DFT results

Within PET-OMat-S (machine-learned potential), Fe₂KSe₃ (space group #63) is found to have a unit-cell volume of 606.1 Å³ and a number of formula units Z of 4.
Within rigid-ion Morse (force field), ordered Sr₀.₅Ca₀.₅ZrO₃ (space group #44) is found to have a unit cell volume of 272.6 Å³, a number of atoms in the cell of 20 and a volume per atom of 13.63 Å³.
Within PET-MAD-S 1.6 (machine-learned potential), Al₄B₃N₃As₄ (space group #160) is found to have a unit cell volume (hexagonal axes) of 574.5 Å³ and a number of formula units Z of 3.
Mn₂HfSr₃O₉ (space group #164) was studied in SevenNet-l3i5 (machine-learned potential), where its unit cell volume equals 185.6 Å³ and its number of atoms in the cell equals 15.
PbCuAsS3 (space group Pmn21) was studied in BEEF-vdW, where its conventional cell volume (Z = 4) equals 586.8 Å³.
SnRhZrLi (space group #216) was studied in PBEsol, where its unit-cell volume (Z = 4) equals 261.8 Å³.
MgIn3Ga4 (space group C2/m) was studied in r2SCAN, where its unit cell volume equals 352.6 Å³ and its number of atoms in the cell equals 16.
Within r2SCAN+D3(BJ), AcScSO6 (space group P312) is found to have a unit-cell volume of 115.6 Å³, a number of formula units Z of 1 and a volume per atom of 12.85 Å³.
InDy₆S₄ (space group #12) was studied in r2SCAN, where its conventional cell volume (22 atoms) equals 525.6 Å³.
Within RPBE, GaSb (space group #123) is found to have a volume of the unit cell (2 atoms) of 49.85 Å³.
Within PBE+D3(BJ), CsCl-type LuHg (space group Pm-3m) is found to have a cell volume of 47.06 Å³ and a number of atoms in the cell of 2.
Zn₄CuAg (space group #12) was studied in PET-OMAD-S (machine-learned potential) (remark: doubtful: it relaxed to a cell whose proportions differ from the given one's by over 8%), where its unit cell volume (12 atoms) equals 164.8 Å³ and its volume per atom equals 13.73 Å³.